Simulation summary

## TlCaI3 (Cmcm)
r²SCAN results
total spin moment: 0.00 μB per formula unit

## AgSnSbSe3 (Pmn21)
r²SCAN results
total spin moment: 0.00 μB per formula unit

## inverse perovskite SrLiH3 (Pm-3m, cubic)
r2SCAN+rVV10 results
total spin moment: 0.00 μB per formula unit

## AuCaCl3 (P2/m, monoclinic)
PBE0 results
total spin moment: 0.00 μB per formula unit

## Ni5Pd2Co (Cmmm, orthorhombic)
GGA-PBEsol results
remark: another spin order may be lower
total spin moment: 5.62 μB per formula unit

## TiCoCl6 (R-3, rhombohedral)
DFT-LDA results
remark: another spin order may be lower
total spin moment: 3.00 μB per formula unit

## TlGeBr3 (R-3)
r²SCAN results
total spin moment: 0.00 μB per formula unit

## Cr3YRa2O8 (P4/mmm, tetragonal)
r2SCAN+U results
total spin moment: 3.38 μB per formula unit